{"compound": "In16 Ni3 Y4", "space_group": "P4/mmm, No. 123", "method": "r2SCAN meta-GGA", "energy above hull [meV/atom]": 29, "cohesive energy [eV/atom]": 3.40, "states at Fermi level [per eV per atom]": 0.36, "unenhanced Sommerfeld coefficient [mJ/(mol K²)]": 19.3, "density [g/cm³]": 7.60}
{"compound": "Ir2 Ni1 Rh1", "space_group": "Pmm2, No. 25", "method": "r2SCAN meta-GGA", "energy above hull [meV/atom]": 28, "cohesive energy [eV/atom]": 6.08, "states at Fermi level [per eV per atom]": 0.96, "unenhanced Sommerfeld coefficient [mJ/(mol K²)]": 9.08, "density [g/cm³]": 17.09, "formation energy with spin-orbit coupling [eV/atom]": -0.006}
{"compound": "Ag4 Si1", "space_group": "P-421c, No. 114", "method": "r2SCAN meta-GGA", "energy above hull [meV/atom]": 107, "cohesive energy [eV/atom]": 3.12, "states at Fermi level [per eV per atom]": 0.08, "unenhanced Sommerfeld coefficient [mJ/(mol K²)]": 0.95, "density [g/cm³]": 8.69}
{"compound": "Ca1 Ga3 Zn2", "space_group": "P6/mmm, No. 191", "method": "r2SCAN meta-GGA", "energy above hull [meV/atom]": 135, "cohesive energy [eV/atom]": 2.49, "states at Fermi level [per eV per atom]": 0.32, "unenhanced Sommerfeld coefficient [mJ/(mol K²)]": 4.56, "density [g/cm³]": 5.65}
{"compound": "Pr1 Pt1", "space_group": "Pnma, No. 62", "method": "r2SCAN meta-GGA", "remark": "4f levels left out", "energy above hull [meV/atom]": 0.0, "states at Fermi level [per eV per atom]": 0.54, "unenhanced Sommerfeld coefficient [mJ/(mol K²)]": 2.52, "density [g/cm³]": 11.33, "formation energy with spin-orbit coupling [eV/atom]": -1.192, "observed": "Pr1 Pt1 (Cmcm): formation enthalpy = -206.9 kJ/mol (298 K, high temperature calorimetry)"}
{"compound": "Sr3PdAg", "space_group": "P21/c", "method": "r2SCAN meta-GGA", "energy above hull [meV/atom]": 36, "cohesive energy [eV/atom]": 2.83, "states at Fermi level [per eV per atom]": 0.57, "unenhanced Sommerfeld coefficient [mJ/(mol K²)]": 6.75, "density [g/cm³]": 4.56}
{"compound": "Au4 In1 Sb1", "space_group": "Cm, No. 8", "method": "r2SCAN meta-GGA", "energy above hull [meV/atom]": 47, "cohesive energy [eV/atom]": 3.17, "states at Fermi level [per eV per atom]": 0.26, "unenhanced Sommerfeld coefficient [mJ/(mol K²)]": 3.66, "density [g/cm³]": 12.82, "formation energy with spin-orbit coupling [eV/atom]": -0.064}
{"compound": "B2 Fe1 Rh5 Zn2", "space_group": "P4/mbm, No. 127", "method": "r2SCAN meta-GGA", "energy above hull [meV/atom]": 66, "cohesive energy [eV/atom]": 5.09, "states at Fermi level [per eV per atom]": 0.26, "unenhanced Sommerfeld coefficient [mJ/(mol K²)]": 6.1, "density [g/cm³]": 9.77}